First-principles data

Task: estimate the BEEF-vdW result for SiTeI (C2/m).
Answer: cell volume V 489.8 Å³ and number of atoms in the cell 12

Q: What does r2SCAN+rVV10 give for Cs2TlGdTe4 (I-42m)?
A: The cell volume V is 641.0 Å³ and the number of formula units Z is 2.

Q: What does rev-vdW-DF2 give for InScAsI (P-6m2)?
A: The cell volume V is 257.3 Å³, the number of formula units Z is 2 and the volume per atom is 32.16 Å³.

Task: estimate the SevenNet-l3i5+D3(BJ) (machine-learned potential) result for C3F3BrN2S3 (P21/m) (remark: doubtful: it relaxed to a cell whose proportions differ from the given one's by over 8%).
Answer: cell volume V (Z = 2) 411.2 Å³

Task: estimate the LAK result for PrScO3 (Pnma).
Answer: cell volume V (20 atoms) 269.0 Å³

Q: What does DFT (PBE) give for TiNiGe (Pnma)?
A: The cell volume V is 168.9 Å³, the number of atoms in the cell is 12 and the volume per atom is 14.07 Å³.

Q: What does HSE06 hybrid DFT give for MgZnS2 (I-42d)?
A: The cell volume V is 341.4 Å³, the number of formula units Z is 4 and the volume per atom is 21.34 Å³.

Q: What does r2SCAN meta-GGA give for Au2Al3Si5 (Cmm2)?
A: The cell volume V is 393.4 Å³, the number of formula units Z is 2 and the volume per atom is 19.67 Å³.

Task: estimate the r2SCAN meta-GGA result for LaBiO2I2 (P4mm).
Answer: cell volume V 159.9 Å³ and number of atoms in the cell 6

Q: What does r2SCAN meta-GGA give for K6OSe2 (Cmce)?
A: The cell volume V is 1123 Å³ and the number of formula units Z is 4.

Q: What does MACE-MPA-0 (machine-learned potential) give for stishovite (silicon dioxide) (P42/mnm)?
A: The cell volume V is 48.73 Å³, the number of atoms in the cell is 6 and the volume per atom is 8.121 Å³.

Task: estimate the PET-OMAD-S (machine-learned potential) result for ordered Ga0.5Al0.5Sb (Cm).
Answer: cell volume V 230.6 Å³ and number of atoms in the cell 8

Task: estimate the r2SCAN+rVV10 result for HgI2Cl8 (C2/c).
Answer: cell volume V 1322 Å³, number of formula units Z 4 and volume per atom 30.04 Å³

Task: estimate the r2SCAN+U result for double perovskite Nd2NiRuO6.
Answer: cell volume V 241.2 Å³ and number of formula units Z 2

Q: What does r2SCAN meta-GGA give for Cu4As6N12O (I-43m)?
A: The cell volume V (Z = 2) is 590.4 Å³.

Task: estimate the DFT (PBEsol) result for Th2OsN4 (I4/mmm).
Answer: cell volume V (14 atoms) 200.5 Å³